Calculated properties

When Hf₄GaAlC₂ (P-6m2) is calculated with DFT-r2SCAN, the states at Fermi level with spin-orbit coupling is 0.27 per eV per atom.

We ran DFT-r2SCAN on LaNiPt₂ (R-3m) and found that its states at Fermi level with spin-orbit coupling is 0.61 per eV per atom and its cohesive energy with spin-orbit coupling is 5.52 eV/atom.